Computed values

Formula	Symmetry	Functional	Result	experiment
Co7Mn	Fm-3m	r2SCAN meta-GGA	shear modulus G 68 GPa	-
Au4Ga3Sn3	P3m1	r2SCAN meta-GGA	shear modulus G 20.2 GPa; Young's modulus E 56.0 GPa; Poisson's ratio ν 0.39; mass density 10.5 g/cm3; bulk modulus (K) 81.5 GPa; universal anisotropy index A^U 0.34	-
AlNi2O6Ta	R3	r2SCAN+U	shear modulus G 95 GPa; Young's modulus E 245 GPa	-
As2Ru3Ti2	R3m	r2SCAN meta-GGA	shear modulus G 87.3 GPa; Young's modulus E 230 GPa; Poisson's ratio ν 0.32; mass density 8.66 g/cm3; bulk modulus (K) 208 GPa; universal anisotropy index A^U 0.06	-
PbIn2S4	C2/m	r2SCAN meta-GGA	shear modulus G 24 GPa; Young's modulus E 62 GPa	-
Ag3Al2Sr	Cmcm	r2SCAN meta-GGA	shear modulus G 28.5 GPa; Young's modulus E 74.5 GPa; Poisson's ratio ν 0.30; mass density 6.01 g/cm3; bulk modulus (K) 62.4 GPa; universal anisotropy index A^U 0.60	-
As4Ga2MgSi	I-42m	r2SCAN+rVV10	shear modulus G 39 GPa; Young's modulus E 99 GPa	-
ScPSe2S2	P-1	r2SCAN+rVV10	shear modulus G 14.5 GPa; Young's modulus E 36.2 GPa; Poisson's ratio ν 0.25; mass density 3.48 g/cm3; bulk modulus (K) 20.0 GPa; universal anisotropy index A^U 3.3	-
SrTe3O8	P42/m	r2SCAN meta-GGA	shear modulus G 29.9 GPa; Young's modulus E 81.4 GPa; Poisson's ratio ν 0.36; mass density 6.21 g/cm3; bulk modulus (K) 93.2 GPa; universal anisotropy index A^U 12	-
MoRh5	Cmmm	r2SCAN meta-GGA	shear modulus G 158 GPa; Young's modulus E 399 GPa; Poisson's ratio ν 0.26; mass density 12.1 g/cm3; bulk modulus (K) 283 GPa; universal anisotropy index A^U 0.33	-
BaCuZn4	C2/m	r2SCAN meta-GGA	shear modulus G 13.5 GPa; Young's modulus E 36.7 GPa; Poisson's ratio ν 0.35; mass density 6.29 g/cm3; bulk modulus (K) 34.8 GPa	-
AuPt2Ti	Pmmn	r2SCAN meta-GGA	shear modulus G 74.4 GPa; Young's modulus E 201 GPa; Poisson's ratio ν 0.35; mass density 16.9 g/cm3; bulk modulus (K) 223 GPa; universal anisotropy index A^U 0.52	-
Hf3KTe6	P-3m1	r2SCAN meta-GGA	shear modulus G 17 GPa; Young's modulus E 42 GPa	-
Ag4ZrS4	I-42m	r2SCAN meta-GGA	shear modulus G 14.4 GPa; Young's modulus E 39.2 GPa; Poisson's ratio ν 0.36; mass density 5.18 g/cm3; bulk modulus (K) 43.4 GPa; universal anisotropy index A^U 1.6	-
Al2S4Yb	Cccm	r2SCAN meta-GGA	shear modulus G 28.2 GPa; Young's modulus E 70.4 GPa; Poisson's ratio ν 0.25; mass density 3.90 g/cm3; bulk modulus (K) 43.8 GPa; universal anisotropy index A^U 0.98	-
In3ScTi3	P6_3/m	r2SCAN meta-GGA	shear modulus G 38.3 GPa; Young's modulus E 100 GPa; Poisson's ratio ν 0.31; mass density 6.29 g/cm3; bulk modulus (K) 85.8 GPa; universal anisotropy index A^U 0.08	-
Mg14O16VZn	P4/mmm	r2SCAN+U	shear modulus G 129 GPa; Young's modulus E 309 GPa; Poisson's ratio ν 0.20; mass density 3.94 g/cm3; bulk modulus (K) 170 GPa; universal anisotropy index A^U 0.09	-
DyLiO8W2	P2/c	r2SCAN meta-GGA	shear modulus G 35.6 GPa; Young's modulus E 94.5 GPa; Poisson's ratio ν 0.33; mass density 7.62 g/cm3; bulk modulus (K) 78.7 GPa; universal anisotropy index A^U 3.4	-
AgCdInPo3	Cm	r2SCAN+rVV10	shear modulus G 10 GPa; Young's modulus E 27 GPa	-
Al3Mo2Ti4	C2/m	r2SCAN meta-GGA	shear modulus G 63.1 GPa; Young's modulus E 165 GPa; Poisson's ratio ν 0.30; mass density 5.36 g/cm3; bulk modulus (K) 140 GPa; universal anisotropy index A^U 0.77	-
Ba2O4SrY	P2/m	r2SCAN meta-GGA	shear modulus G 55.1 GPa; Young's modulus E 139 GPa; Poisson's ratio ν 0.26; mass density 6.01 g/cm3; bulk modulus (K) 97.8 GPa; universal anisotropy index A^U 0.04	-
O2Sn3Sr9	P-3m1	r2SCAN meta-GGA	shear modulus G 32 GPa; Young's modulus E 76 GPa	-
GaInNi3Zn	P-6m2	DFT (PBEsol)	shear modulus G 60 GPa; Young's modulus E 157 GPa	-
Rb2NiAs2	Cmcm	r2SCAN+rVV10	shear modulus G 13.3 GPa; Young's modulus E 33.7 GPa; Poisson's ratio ν 0.27; mass density 4.48 g/cm3; bulk modulus (K) 24.3 GPa; universal anisotropy index A^U 0.90	-
Ge4Ni7	Imm2	r2SCAN meta-GGA	shear modulus G 60.2 GPa; Young's modulus E 163 GPa; Poisson's ratio ν 0.35; mass density 8.80 g/cm3; bulk modulus (K) 178 GPa; universal anisotropy index A^U 0.50	-
CuS8Zr4	F-43m	r2SCAN meta-GGA	shear modulus G 32.0 GPa; Young's modulus E 82.6 GPa; Poisson's ratio ν 0.29; mass density 4.02 g/cm3; bulk modulus (K) 65.7 GPa; universal anisotropy index A^U 0.22	-
Cu2GeTe3	Cc	r2SCAN+rVV10	shear modulus G 26.1 GPa; Young's modulus E 68.0 GPa; Poisson's ratio ν 0.31; mass density 6.11 g/cm3; bulk modulus (K) 58.1 GPa; universal anisotropy index A^U 0.74	Cu2GeTe3 (phase not stated): density 5.92 g/cm³
AsCrTi	P-62m	r2SCAN meta-GGA	shear modulus G 73.8 GPa; Young's modulus E 183 GPa; Poisson's ratio ν 0.24; mass density 6.48 g/cm3; bulk modulus (K) 115 GPa; universal anisotropy index A^U 0.34	-
Ga6HfZn	P4/mmm	r2SCAN meta-GGA	shear modulus G 38.3 GPa; Young's modulus E 101 GPa; Poisson's ratio ν 0.31; mass density 8.21 g/cm3; bulk modulus (K) 89.2 GPa; universal anisotropy index A^U 0.13	-
FGdSe	P4/nmm	r2SCAN meta-GGA	shear modulus G 51 GPa; Young's modulus E 130 GPa	-
Li3RuO4	P2/c	r2SCAN meta-GGA	shear modulus G 64.8 GPa; Young's modulus E 160 GPa; Poisson's ratio ν 0.23; mass density 4.35 g/cm3; bulk modulus (K) 98.8 GPa; universal anisotropy index A^U 0.54	-
CoLaN3	P-1	r2SCAN meta-GGA	shear modulus G 37.5 GPa; Young's modulus E 96.1 GPa; Poisson's ratio ν 0.28; mass density 5.84 g/cm3; bulk modulus (K) 58.1 GPa; universal anisotropy index A^U 2.9	-